1. Er on β-Ga2O3(001): r2SCAN with HSE06 band edges (remark: this method failed its lab check; 4f levels left out) φ$_{Bn}$ -0.07 eV, φ$_{Bp}$ 4.25 eV
2. 1L-WS$_{2}$ in contact with Pb(100): r2SCAN+rVV10 with HSE06 band edges (remark: this method failed a lab check: a barrier's change between two contacts, against spectra) φ$_{Bn}$ 0.465 eV, φ$_{Bp}$ 1.60 eV
3. FePt(101) [P4/mmm]/GaF$_{3}$(01$\bar{1}$2) [R$\bar{3}$c] Schottky contact: r2SCAN+rVV10 with HSE06 band edges (remark: this method failed a lab check: a barrier's change between two metals on one substrate) φ$_{Bn}$ 2.34 eV, φ$_{Bp}$ 5.42 eV
4. In$_{2}$AsP(001)/Zr$_{5}$Si$_{3}$ interface: r2SCAN with HSE06 band edges (remark: this method failed a lab check: a barrier's change between two contacts on one III–V crystal; this method failed a lab check: a barrier's change between two nitrides or other such compounds on Si or Ge) φ$_{Bn}$ -0.0168 eV, φ$_{Bp}$ 0.768 eV